DFT results

| Formula | Symmetry | Case | Functional | Remark | Specific surface energy [J m⁻²] |
|---|---|---|---|---|---|
| ScAgGa | P6₃/mmc, No. 194 | (11-20) slab, slab thickness = 4.4 Å | GAM | doubtful: it includes the strain energy of another functional's geometry | 0.99 |
| TiCrGe | P-62m, No. 189 | (10-11) slab | r2SCAN meta-GGA | - | 1.99 |
| V6W5Mo | Immm | (001) surface, 6.4 Å film | HSE06 hybrid DFT | doubtful: it includes the strain energy of another functional's geometry | 3.41 |
| Li₂SnTe₃ | Cmc2₁, No. 36 | (201) slab | r2SCAN+rVV10 | - | 0.40 |